rVV10 gives 2H-TaS₂ a unit cell volume (6 atoms) of 121.1 Å³ and a volume per atom of 20.19 Å³.
PET-MAD-S 1.6 (machine-learned potential) gives Ge6 Si1 Sn1 [Pm, No. 6] a unit cell volume of 192.1 Å³ and a number of formula units Z of 1.
EAM (force field) predicts that Fe1 Mo1 Pt2 [Pmmm, No. 47] has a unit cell volume (Z = 1) of 57.08 Å³ and a volume per atom of 14.27 Å³.
r2SCAN gives In3 La2 Sn3 [P4mm, No. 99] a unit cell volume of 220.2 Å³ and a number of atoms in the cell of 8.
MACE-MPA-0 (machine-learned potential) gives HfZr2TiO8 [C222] a unit cell volume of 336.3 Å³ and a number of formula units Z of 2.
PBEsol predicts that ScInNb2O8 [P2] has a unit cell volume (12 atoms) of 141.6 Å³.
SevenNet-l3i5 (machine-learned potential) predicts that Pt2Al [P63/mmc] has a unit cell volume of 90.38 Å³, a number of formula units Z of 2 and a volume per atom of 15.06 Å³.
HSEsol predicts that Sr7PdSc16Se32 [P-1] has a unit cell volume (56 atoms) of 1452 Å³.
PET-OMAD-S+D3(BJ) (machine-learned potential) gives ZrSe5 [Cmcm] a unit cell volume (24 atoms) of 564.8 Å³.
r2SCAN predicts that O1 Pb1 [P2₁2₁2₁, No. 19] has a unit cell volume (16 atoms) of 317.0 Å³.
PBEsol gives Al1 Ga1 Mn8 Ti2 [P4̄m2, No. 115] a unit cell volume of 142.8 Å³, a number of formula units Z of 1 and a volume per atom of 11.90 Å³.
r2SCAN gives ZnHfN2 [P3m1] a unit cell volume of 48.20 Å³ and a number of formula units Z of 1.
MACE-MPA-0 (machine-learned potential) gives N3 Nb2 Ta3 Zr1 [Cm, No. 8] a unit cell volume (18 atoms) of 252.2 Å³.
PBE+D4 predicts that As1 In5 P4 [Imm2, No. 44] has a unit cell volume of 527.3 Å³ and a number of formula units Z of 2.
PET-OMAD-S (machine-learned potential) gives Cd2 Hg1 Te3 [P3m1, No. 156] a unit cell volume of 206.3 Å³ and a number of formula units Z of 1.
r2SCAN gives NbRu3 [I4/mmm] a unit cell volume of 116.5 Å³, a number of formula units Z of 2 and a volume per atom of 14.56 Å³.
LAK predicts that δ-Y₂S₃ has a unit cell volume of 738.0 Å³ and a number of atoms in the cell of 30.
r2SCAN+U gives Sr4CuZnW2O12 [P4/m] a unit cell volume of 249.0 Å³ and a number of formula units Z of 1.
r2SCAN+rVV10 predicts that F8 Hf1 Sn2 [C2/m, No. 12] has a unit cell volume (Z = 2) of 366.1 Å³.
r2SCAN+rVV10 gives Ag1 Al1 Cu1 Ir1 [F4̄3m, No. 216] a unit cell volume (16 atoms) of 221.2 Å³.
SevenNet-0+D3(BJ) (machine-learned potential) gives Ge1 Mg4 O8 Si1 [P3m1, No. 156] a unit cell volume (14 atoms) of 150.6 Å³.
PBEsol gives Hf3SnO8 [I-42m] a unit cell volume of 266.9 Å³ and a number of atoms in the cell of 24.
MACE-MPA-0 (machine-learned potential) predicts that rock-salt TaC has a unit cell volume of 89.30 Å³ and a number of atoms in the cell of 8.
r2SCAN+D4 gives AgGaO2 [P3m1] a unit cell volume (Z = 1) of 52.55 Å³ and a volume per atom of 13.14 Å³.
PET-OMat-S+D3(BJ) (machine-learned potential) gives As2 O7 Zn2 [C2/m, No. 12] a unit cell volume (Z = 2) of 268.1 Å³.
PET-OMat-S (machine-learned potential) predicts that Ti2FeAl3 [R-3m] has a unit cell volume (hexagonal axes, Z = 3) of 271.1 Å³.
PBE gives Cu [Fm-3m] a unit cell volume of 47.64 Å³ and a number of atoms in the cell of 4.
r2SCAN gives Ga1 N4 Sc3 [C2/m, No. 12] a unit cell volume of 176.1 Å³ and a number of atoms in the cell of 16.
PBEsol predicts that RuCuAl4 [P4/mmm] has a unit cell volume of 97.47 Å³ and a number of atoms in the cell of 6.
PET-OMat-S (machine-learned potential) gives Ir2 Mn1 Pd1 Sn2 Ti2 [P4̄m2, No. 115] a unit cell volume (8 atoms) of 126.7 Å³.
MACE-MPA-0 (machine-learned potential) gives Ge1 O6 Ti2 [P3̄1m, No. 162] a unit cell volume of 91.30 Å³ and a number of atoms in the cell of 9.
PBEsol predicts that Al2 As5 Ga1 In2 [R3m, No. 160] has a unit cell volume (hexagonal axes) of 748.3 Å³, a number of formula units Z of 3 and a volume per atom of 24.94 Å³.